r²SCAN+rVV10 predicts that amorphous TaNbTiGaOx (Ta:Nb:Ti:Ga = 33:30:25:12) (remark: a learned potential made the glass; this method failed its lab check; its conductivities tend to be low) has a thermal conductivity (Allen-Feldman, 600 K) of 0.879 W/m·K.

r²SCAN+rVV10 predicts that amorphous Si-Al-O-N (cation ratio Si:Al = 78:22, N/(N+O) = 0.68) (remark: a learned potential made the glass; this method failed its lab check; its conductivities tend to be low) has a thermal conductivity (Allen-Feldman, 100 K) of 0.479 W/m·K, a thermal conductivity (Allen-Feldman, 150 K) of 0.769 W/m·K, a thermal conductivity (Allen-Feldman, 200 K) of 0.992 W/m·K, a thermal conductivity (Allen-Feldman, 250 K) of 1.16 W/m·K, a thermal conductivity (Allen-Feldman, 400 K) of 1.46 W/m·K and a thermal conductivity (Allen-Feldman, 500 K) of 1.56 W/m·K.

r²SCAN+rVV10 gives amorphous silicon germanium oxide (Si0.92Ge0.08O2) (remark: a learned potential made the glass; the cells have voids; this method failed its lab check; its conductivities tend to be low) a thermal conductivity (Allen-Feldman, 600 K) of 1.06 W/m·K.

r²SCAN+rVV10 gives amorphous Al76Hf13Zr11 oxynitride with 37% N (remark: a learned potential made the glass; this method failed its lab check; its conductivities tend to be low) a thermal conductivity (Allen-Feldman, 100 K) of 0.410 W/m·K, a thermal conductivity (Allen-Feldman, 150 K) of 0.641 W/m·K, a thermal conductivity (Allen-Feldman, 200 K) of 0.822 W/m·K, a thermal conductivity (Allen-Feldman, 250 K) of 0.959 W/m·K, a thermal conductivity (Allen-Feldman, 400 K) of 1.19 W/m·K and a thermal conductivity (Allen-Feldman, 500 K) of 1.27 W/m·K.

r²SCAN+rVV10 predicts that amorphous TaZrOx (Ta:Zr = 71:29) (remark: a learned potential made the glass; this method failed its lab check; its conductivities tend to be low) has a thermal conductivity (Allen-Feldman, 100 K) of 0.382 W/m·K, a thermal conductivity (Allen-Feldman, 150 K) of 0.519 W/m·K, a thermal conductivity (Allen-Feldman, 200 K) of 0.619 W/m·K, a thermal conductivity (Allen-Feldman, 250 K) of 0.692 W/m·K, a thermal conductivity (Allen-Feldman, 400 K) of 0.816 W/m·K and a thermal conductivity (Allen-Feldman, 500 K) of 0.856 W/m·K.

r²SCAN+rVV10 predicts that amorphous TaTiGeNbOx (Ta:Ti:Ge:Nb = 52:21:20:7) (remark: a learned potential made the glass; this method failed its lab check; its conductivities tend to be low) has a thermal conductivity (Allen-Feldman, 600 K) of 0.801 W/m·K.

r²SCAN+rVV10 gives amorphous Ge–Sb–Te (29 at.% Ge, 20 at.% Sb and 51 at.% Te) (remark: a learned potential made the glass; this method failed its lab check; its conductivities tend to be low) a thermal conductivity (Allen-Feldman, 600 K) of 0.156 W/m·K.

r²SCAN+rVV10 predicts that amorphous AlLaHfOx (Al:La:Hf = 46:38:16) (remark: a learned potential made the glass; this method failed its lab check; its conductivities tend to be low) has a thermal conductivity (Allen-Feldman, 100 K) of 0.369 W/m·K, a thermal conductivity (Allen-Feldman, 150 K) of 0.518 W/m·K, a thermal conductivity (Allen-Feldman, 200 K) of 0.627 W/m·K, a thermal conductivity (Allen-Feldman, 250 K) of 0.705 W/m·K, a thermal conductivity (Allen-Feldman, 400 K) of 0.832 W/m·K and a thermal conductivity (Allen-Feldman, 500 K) of 0.871 W/m·K.

r²SCAN+rVV10 predicts that amorphous PbO-Bi2O3-Al2O3-SiO2 (22.8 mol% PbO, 13 mol% Al2O3 and 5.8 mol% Bi2O3, balance SiO2) (remark: a learned potential made the glass; this method failed its lab check; its conductivities tend to be low) has a thermal conductivity (Allen-Feldman, 100 K) of 0.313 W/m·K, a thermal conductivity (Allen-Feldman, 150 K) of 0.427 W/m·K, a thermal conductivity (Allen-Feldman, 200 K) of 0.507 W/m·K, a thermal conductivity (Allen-Feldman, 250 K) of 0.566 W/m·K, a thermal conductivity (Allen-Feldman, 400 K) of 0.668 W/m·K and a thermal conductivity (Allen-Feldman, 500 K) of 0.705 W/m·K.

r²SCAN+rVV10 gives amorphous Ge–Sb–Te–Se (32 at.% Ge, 26 at.% Sb, 28 at.% Te and 14 at.% Se) (remark: a learned potential made the glass; this method failed its lab check; its conductivities tend to be low) a thermal conductivity (Allen-Feldman, 100 K) of 0.148 W/m·K, a thermal conductivity (Allen-Feldman, 150 K) of 0.155 W/m·K, a thermal conductivity (Allen-Feldman, 200 K) of 0.157 W/m·K, a thermal conductivity (Allen-Feldman, 250 K) of 0.159 W/m·K, a thermal conductivity (Allen-Feldman, 400 K) of 0.160 W/m·K and a thermal conductivity (Allen-Feldman, 500 K) of 0.160 W/m·K.

r²SCAN+rVV10 gives amorphous Ge–As–Te–Se (34 at.% Ge, 26 at.% As, 9 at.% Te and 31 at.% Se) (remark: a learned potential made the glass; this method failed its lab check; its conductivities tend to be low) a thermal conductivity (Allen-Feldman, 600 K) of 0.175 W/m·K.

r²SCAN+rVV10 predicts that amorphous Al79Ba21 oxide (remark: a learned potential made the glass; this method failed its lab check; its conductivities tend to be low) has a thermal conductivity (Allen-Feldman, 100 K) of 0.390 W/m·K, a thermal conductivity (Allen-Feldman, 150 K) of 0.573 W/m·K, a thermal conductivity (Allen-Feldman, 200 K) of 0.706 W/m·K, a thermal conductivity (Allen-Feldman, 250 K) of 0.802 W/m·K, a thermal conductivity (Allen-Feldman, 400 K) of 0.963 W/m·K and a thermal conductivity (Allen-Feldman, 500 K) of 1.02 W/m·K.

r²SCAN+rVV10 gives amorphous AlLuHfOx (Al:Lu:Hf = 46:38:16) (remark: a learned potential made the glass; this method failed its lab check; its conductivities tend to be low) a thermal conductivity (Allen-Feldman, 600 K) of 0.896 W/m·K.

r²SCAN+rVV10 predicts that amorphous SiYOx (Si:Y = 61:39) (remark: a learned potential made the glass; this method failed its lab check; its conductivities tend to be low) has a thermal conductivity (Allen-Feldman, 600 K) of 0.859 W/m·K.

r²SCAN+rVV10 gives amorphous HfAlSiTiOx (Hf:Al:Si:Ti = 57:31:6:6) (remark: a learned potential made the glass; this method failed its lab check; its conductivities tend to be low) a thermal conductivity (Allen-Feldman, 100 K) of 0.373 W/m·K, a thermal conductivity (Allen-Feldman, 150 K) of 0.543 W/m·K, a thermal conductivity (Allen-Feldman, 200 K) of 0.679 W/m·K, a thermal conductivity (Allen-Feldman, 250 K) of 0.781 W/m·K, a thermal conductivity (Allen-Feldman, 400 K) of 0.952 W/m·K and a thermal conductivity (Allen-Feldman, 500 K) of 1.01 W/m·K.

r²SCAN+rVV10 gives amorphous Hf-Si-O-N (cation ratio Hf:Si = 57:43, N/(N+O) = 0.12) (remark: a learned potential made the glass; this method failed its lab check; its conductivities tend to be low) a thermal conductivity (Allen-Feldman, 600 K) of 0.809 W/m·K.

r²SCAN+rVV10 gives amorphous Ge17Se55Te28 (remark: a learned potential made the glass; this method failed its lab check; its conductivities tend to be low) a thermal conductivity (Allen-Feldman, 100 K) of 0.114 W/m·K, a thermal conductivity (Allen-Feldman, 150 K) of 0.119 W/m·K, a thermal conductivity (Allen-Feldman, 200 K) of 0.121 W/m·K, a thermal conductivity (Allen-Feldman, 250 K) of 0.122 W/m·K, a thermal conductivity (Allen-Feldman, 400 K) of 0.123 W/m·K and a thermal conductivity (Allen-Feldman, 500 K) of 0.124 W/m·K.

r²SCAN+rVV10 predicts that amorphous Ge–As–Te–Se (26 at.% Ge, 5 at.% As, 44 at.% Te and 25 at.% Se) (remark: a learned potential made the glass; this method failed its lab check; its conductivities tend to be low) has a thermal conductivity (Allen-Feldman, 100 K) of 0.120 W/m·K, a thermal conductivity (Allen-Feldman, 150 K) of 0.125 W/m·K, a thermal conductivity (Allen-Feldman, 200 K) of 0.127 W/m·K, a thermal conductivity (Allen-Feldman, 250 K) of 0.127 W/m·K, a thermal conductivity (Allen-Feldman, 400 K) of 0.129 W/m·K and a thermal conductivity (Allen-Feldman, 500 K) of 0.129 W/m·K.

r²SCAN+rVV10 gives amorphous In–Ge–As–Se (20 at.% In, 25 at.% Ge, 6 at.% As and 49 at.% Se) (remark: a learned potential made the glass; this method failed its lab check; its conductivities tend to be low) a thermal conductivity (Allen-Feldman, 100 K) of 0.183 W/m·K, a thermal conductivity (Allen-Feldman, 150 K) of 0.198 W/m·K, a thermal conductivity (Allen-Feldman, 200 K) of 0.204 W/m·K, a thermal conductivity (Allen-Feldman, 250 K) of 0.207 W/m·K, a thermal conductivity (Allen-Feldman, 400 K) of 0.210 W/m·K and a thermal conductivity (Allen-Feldman, 500 K) of 0.211 W/m·K.

r²SCAN+rVV10 predicts that amorphous indium silicon oxide (Si/(In+Si) = 0.15) (remark: a learned potential made the glass; this method failed its lab check; its conductivities tend to be low) has a thermal conductivity (Allen-Feldman, 600 K) of 0.799 W/m·K.